{"compound": "h-BN", "space_group": "P63/mmc", "method": "r²SCAN+rVV10", "percent change of axes for 1 percent of volume (a)": 0.03, "percent change of axes for 1 percent of volume (c)": 0.94}